DFT results

Crystal & Symmetry & Theory & Remark & Result \\
\hline
IrPbSnGe & P21/c & DFT (r2SCAN) & - & unit-cell volume 356.2 Å³; number of atoms in the cell 16; volume per atom 22.26 Å³ \\
Zr4AlSn & I422 & PET-OMat-S (machine-learned potential) & - & unit-cell volume (12 atoms) 264.2 Å³; volume per atom 22.02 Å³ \\
TiMoIr3Co3 & P-4m2 & r2SCAN-L & - & volume of the unit cell 104.8 Å³; number of atoms in the cell 8; volume per atom 13.11 Å³ \\
Mg2PbGeBi4 & I-4 & r2SCAN+D3(BJ) & - & unit cell volume 579.2 Å³; number of formula units Z 2 \\
ZrSiC2 & P63mc & DFT (PBEsol) & - & conventional cell volume (Z = 2) 105.6 Å³; volume per atom 13.20 Å³ \\
Nb4Si & P4/nmm & DFT (r2SCAN) & - & cell volume V 170.6 Å³; number of formula units Z 2; volume per atom 17.06 Å³ \\
Cu2NiSn3 & Cmmm & DFT (PBEsol) & - & unit cell volume (Z = 2) 215.4 Å³; volume per atom 17.95 Å³ \\
Mn2CoGa & P4mm & hybrid DFT (HSE06) & doubtful: it relaxed to a cell whose proportions differ from the given one's by over 8% & unit cell volume (Z = 1) 60.65 Å³ \\
Ge3Si5C8 & P3m1 & r2SCAN+rVV10 & - & unit cell volume 187.4 Å³; number of formula units Z 1 \\
monoclinic sulfur hexafluoride & - & r2SCAN+rVV10 & - & unit cell volume (42 atoms) 493.1 Å³; volume per atom 11.74 Å³ \\
Sr3FeN3 & P63/m & DFT (PBEsol) & not the ground state & cell volume V (Z = 2) 257.7 Å³ \\
CdSnP8 & P1 & DFT (r2SCAN) & - & unit cell volume (Z = 1) 220.9 Å³ \\
Po3Se4 & P2/c & r2SCAN+rVV10 & - & unit cell volume (14 atoms) 426.6 Å³ \\
Tb2B2C3 & Cmmm & PET-OMat-S (machine-learned potential) & - & unit-cell volume (Z = 2) 166.1 Å³ \\
YGaO2 & P-3m1 & DFT (r2SCAN) & - & unit cell volume 132.2 Å³; number of formula units Z 2 \\
BaSrTi2Sn4O12 & I4mm & MACE-MPA-0 (machine-learned potential) & doubtful: it relaxed to a cell whose proportions differ from the given one's by over 8% & unit cell volume (40 atoms) 568.2 Å³ \\
1T-vanadium ditelluride & P-3m1 & BEEF-vdW & - & unit-cell volume (Z = 1) 81.95 Å³; volume per atom 27.32 Å³ \\
Hf3Si3SbAs2 & C2/m & DFT (r2SCAN) & - & unit-cell volume (Z = 4) 663.5 Å³ \\
PbSiTeO6 & P-6c2 & DFT (r2SCAN) & - & unit cell volume 235.2 Å³; number of atoms in the cell 18; volume per atom 13.07 Å³ \\
CoNiAs & P4/nmm & r2SCAN+rVV10 & - & unit cell volume (6 atoms) 72.29 Å³ \\
Mg2Mn3Si5N10 & Cm & DFT (r2SCAN) & - & unit cell volume (Z = 2) 427.2 Å³ \\
Au3Sn & Fm-3m & TM & - & conventional cell volume (Z = 4) 298.7 Å³ \\
TiTaVO6 & I41md & r2SCAN+U & - & unit cell volume (72 atoms) 784.1 Å³ \\
In2SbP & P-4m2 & revPBE & - & unit-cell volume 127.9 Å³; number of formula units Z 1; volume per atom 31.98 Å³ \\